Calculated properties

## NbWIr6 [P-6m2, no. 187]
HSE06 results
volume of the conventional unit cell (8 atoms): 115.3 Å³
volume per atom: 14.42 Å³